At the linear response in r²SCAN level, BaPdGa6 in P4/mmm, No. 123 shows an electron-phonon coupling parameter λel-ph of 0.48. According to rVV10, 1T-VSe2 (biaxially strained by -0.8% in the (0001) plane) (remark: without LO-TO splitting) has a highest phonon wavenumber at q = 0 (without LO–TO splitting) of 316 cm^-1.